CaRu2As2 in I4/mmm, no. 139 was studied in HSE06 + SOC, where its 300 K conductivity-to-relaxation-time ratio (undoped) equals 360 ×10¹⁸ per Ω m s, its 600 K conductivity-to-relaxation-time ratio (undoped) equals 360 ×10¹⁸ per Ω m s and its 900 K conductivity-to-relaxation-time ratio (undoped) equals 360 ×10¹⁸ per Ω m s. Within HSE06 + SOC, Pd2As in Cmc21, no. 36 is found to have a c-axis electrical conductivity per relaxation time σ/τ of the undoped material at 300 K of 190 ×10¹⁸ per Ω m s, a c-axis electrical conductivity per relaxation time σ/τ of the undoped material at 600 K of 190 ×10¹⁸ per Ω m s and a c-axis electrical conductivity per relaxation time σ/τ of the undoped material at 900 K of 190 ×10¹⁸ per Ω m s. SrBiCuSe3 in P21/m, no. 11 was studied in r2SCAN + SOC (remark: The undoped crystal's own electrons and holes change the coefficient by 10 μV/K or more up to 10¹⁸ per cm³ at 300 K, up to 10¹⁹ at 600 K and up to 10²⁰ at 900 K, and the second set's often at heavier doping and lower temperature too. Those values, of which some even have their sign reversed, hang on the gap, and on giving electrons and holes the same relaxation time. r2SCAN usually makes a gap too narrow. HSE06 gives these bands a gap of 0.93 eV), where its intrinsic σ/τ along the most conductive axis at 300 K equals 0.018 ×10¹⁸ per Ω m s, its intrinsic σ/τ along the most conductive axis at 600 K equals 1.0 ×10¹⁸ per Ω m s, its intrinsic σ/τ along the most conductive axis at 900 K equals 4.1 ×10¹⁸ per Ω m s, its electrical conductivity divided by relaxation time (undoped, second-best conducting axis, 300 K) equals 0.0045 ×10¹⁸ per Ω m s, its electrical conductivity divided by relaxation time (undoped, second-best conducting axis, 600 K) equals 0.23 ×10¹⁸ per Ω m s and its electrical conductivity divided by relaxation time (undoped, second-best conducting axis, 900 K) equals 0.85 ×10¹⁸ per Ω m s. ordered GeSe0.5S0.5 in Pmc21, no. 26 was studied in HSE06 + SOC, where its intrinsic σ/τ along the a axis at 900 K equals 0.00098 ×10¹⁸ per Ω m s, its intrinsic σ/τ along b at 900 K equals 0.0010 ×10¹⁸ per Ω m s and its c-axis electrical conductivity per relaxation time σ/τ of the undoped material at 900 K equals 0.0018 ×10¹⁸ per Ω m s.